Simulation summary

Task: estimate the PET-OMat-S (machine-learned potential) result for CaLa2Te3 [P-3m1, #164].
Answer: cell volume 202.1 Å³, number of atoms in the cell 6 and volume per atom 33.68 Å³

Task: estimate the rev-vdW-DF2 result for Cu6SnSb [Pmm2, #25].
Answer: cell volume (Z = 1) 121.1 Å³ and volume per atom 15.14 Å³

Task: estimate the DFT-LDA result for RbCsSc2Te4 [P-6m2, #187].
Answer: cell volume 261.4 Å³ and number of atoms in the cell 8

Task: estimate the GGA-PBEsol result for RuPtZnAl [F-43m, #216].
Answer: cell volume 215.3 Å³ and number of atoms in the cell 16

Q: What does r2SCAN meta-GGA give for CaLaPt [Pnma, #62]?
A: The cell volume (12 atoms) is 334.8 Å³ and the volume per atom is 27.90 Å³.

Task: estimate the r2SCAN meta-GGA result for BaCd2Sn2 [I4/mmm, #139].
Answer: cell volume 296.7 Å³, number of formula units Z 2 and volume per atom 29.67 Å³

Task: estimate the SOGGA result for TiRu3C [Pm-3m, #221].
Answer: cell volume (5 atoms) 62.54 Å³ and volume per atom 12.51 Å³

Q: What does vdW-DF3-opt1 give for TiRh2Cu [P4/mmm, #123]?
A: The cell volume is 53.36 Å³ and the number of formula units Z is 1.

Task: estimate the r2SCAN meta-GGA result for NaBaPdH3 [P6_3/mmc, #194].
Answer: cell volume (Z = 2) 193.0 Å³

Task: estimate the r2SCAN meta-GGA result for Rb2BaPt2(CN)8 [P4/mmm, #123].
Answer: cell volume 426.3 Å³ and number of atoms in the cell 21

Task: estimate the DFT-LDA result for Cs4Au2BiSb [Amm2].
Answer: cell volume (16 atoms) 605.5 Å³

Task: estimate the PET-OMat-S (machine-learned potential) result for NiAg2Al3 [P4/mmm, #123].
Answer: cell volume 90.59 Å³ and number of formula units Z 1

Task: estimate the SCAN result for InGe [Pm-3m].
Answer: cell volume 43.84 Å³, number of formula units Z 1 and volume per atom 21.92 Å³

Task: estimate the MACE-MPA-0 (machine-learned potential) result for SrCoNiP2 [I-4m2, #119].
Answer: cell volume (Z = 2) 169.5 Å³

Q: What does SG4 give for TiTaAl2 [P2/m, #10]?
A: The cell volume is 66.39 Å³ and the number of atoms in the cell is 4.

Task: estimate the PBE+D3(BJ) result for Cd2Au2O5 [P-3m1, #164].
Answer: cell volume (Z = 1) 116.8 Å³

Q: What does r²SCAN+rVV10 give for Cu2C4N2H3SCl [P-1]?
A: The cell volume (Z = 2) is 305.0 Å³.

Q: What does GGA-PBE give for Tb6Co5In2Ga15 [C2/m, #12]?
A: The cell volume (56 atoms) is 1009 Å³.

Task: estimate the PET-OMAD-S+D3(BJ) (machine-learned potential) result for NaLi2Ca6N3Te3 [C2/m, #12].
Answer: cell volume (Z = 2) 578.0 Å³ and volume per atom 19.27 Å³

Task: estimate the PBE+D3(BJ) result for antimony tritelluride [Pnma, #62].
Answer: cell volume (20 atoms) 633.7 Å³ and volume per atom 31.69 Å³

Task: estimate the r²SCAN+U result for AlMoO4 [Cmmm, #65].
Answer: cell volume (Z = 2) 120.0 Å³

Task: estimate the r2SCAN meta-GGA result for rhombohedral lanthanum aluminum oxide.
Answer: cell volume (hexagonal axes) 327.2 Å³ and number of atoms in the cell 30

Q: What does GGA-PBEsol give for CuAl2B6 [R-3m]?
A: The cell volume (hexagonal axes, 27 atoms) is 226.7 Å³.

Q: What does HSE06 hybrid DFT give for Sc2GaAl3P6 [P31m]?
A: The cell volume is 268.3 Å³ and the number of atoms in the cell is 12.

Task: estimate the Stillinger-Weber (force field) result for Hg3Zn3S2Te4 [P3m1, #156].
Answer: cell volume (12 atoms) 332.0 Å³

Q: What does r²SCAN+rVV10 give for C9H11NO6S [P-1, #2]?
A: The cell volume (Z = 2) is 501.8 Å³.

Task: estimate the MACE-MPA-0 (machine-learned potential) result for Sc4PdPt2Ga [R-3m, #166].
Answer: cell volume (hexagonal axes, 24 atoms) 436.4 Å³ and volume per atom 18.19 Å³

Q: What does r2SCAN meta-GGA give for CaBN [C2/m, #12]?
A: The cell volume (12 atoms) is 162.7 Å³ and the volume per atom is 13.56 Å³.

Q: What does r2SCAN meta-GGA give for Pd8AuZn2 [C2/m, #12]?
A: The cell volume is 326.7 Å³ and the number of atoms in the cell is 22.

Task: estimate the GGA-PBEsol result for Pd2Co6GeSi7 [Pm, #6].
Answer: cell volume 197.1 Å³, number of formula units Z 1 and volume per atom 12.32 Å³

Task: estimate the r²SCAN+rVV10 result for elemental selenium [P4_1, #76].
Answer: cell volume (4 atoms) 114.0 Å³

Q: What does r2SCAN meta-GGA give for Ti2CN [R-3m, #166]?
A: The cell volume (hexagonal axes) is 118.2 Å³ and the number of atoms in the cell is 12.